Simulation summary

Q: What does DFT-r2SCAN give for YbCu4Al8 [I4/mmm]?
A: The percent change of axes for 1 percent of volume (a) is 0.33 and the percent change of axes for 1 percent of volume (c) is 0.34.

Q: What does DFT-r2SCAN give for BaCu6As2 [P4/mmm]?
A: The percent change of axes for 1 percent of volume (a) is 0.32 and the percent change of axes for 1 percent of volume (c) is 0.36.

Task: estimate the DFT-r2SCAN result for Ti2Sn [P6_3/mmc].
Answer: percent change of axes for 1 percent of volume (a) 0.32 and percent change of axes for 1 percent of volume (c) 0.36

Task: estimate the DFT-r2SCAN result for NiTi2S4 [C2/m].
Answer: percent change of axes for 1 percent of volume (a) 0.38, percent change of axes for 1 percent of volume (b) 0.31 and percent change of axes for 1 percent of volume (c) 0.35

Task: estimate the DFT-r2SCAN result for BaNiGe [Pnma].
Answer: percent change of axes for 1 percent of volume (a) 0.46, percent change of axes for 1 percent of volume (b) 0.20 and percent change of axes for 1 percent of volume (c) 0.34

Q: What does DFT-r2SCAN give for In2Ti2O7 [C2/m]?
A: The percent change of axes for 1 percent of volume (a) is 0.15, the percent change of axes for 1 percent of volume (b) is 0.55 and the percent change of axes for 1 percent of volume (c) is 0.34.

Q: What does DFT-r2SCAN give for Zr(PO4)F [C2/c]?
A: The percent change of axes for 1 percent of volume (a) is -0.16, the percent change of axes for 1 percent of volume (b) is 0.89 and the percent change of axes for 1 percent of volume (c) is 0.22.

Task: estimate the r2SCAN+rVV10 result for Mg2CdTe3 [Cc].
Answer: percent change of axes for 1 percent of volume (a) 0.33, percent change of axes for 1 percent of volume (b) 0.34 and percent change of axes for 1 percent of volume (c) 0.32